Simulation summary

δ′-NbN [P6₃/mmc]; r2SCAN-L; cell volume: 42.90 Å³; number of atoms in the cell: 4; volume per atom: 10.73 Å³
MnFe2 [Fmmm]; MEAM (force field); unit cell volume: 142.7 Å³; number of formula units Z: 4
cubic PtNi₃Al₄ [Im3̄m]; hybrid DFT (HSE06); conventional cell volume: 200.8 Å³; number of atoms in the cell: 16
trigonal InAlN₂ [P3m1]; DFT (r2SCAN); conventional cell volume: 51.74 Å³; number of formula units Z: 1; volume per atom: 12.93 Å³
monoclinic HgZn₂Te₃ [Cc]; r2SCAN+rVV10; cell volume V: 722.2 Å³; number of formula units Z: 4
cubic CaMgIn₂ [Fm3̄m]; PET-OMAD-S (machine-learned potential); unit cell volume (Z = 4): 388.4 Å³
monoclinic W₄Co₄B₃ [Pm]; DFT (PBE); conventional cell volume: 121.3 Å³; number of formula units Z: 1
rhombohedral KPdRhF₆ [R3]; DFT (r2SCAN); unit-cell volume (hexagonal axes, 27 atoms): 407.2 Å³; volume per atom: 15.08 Å³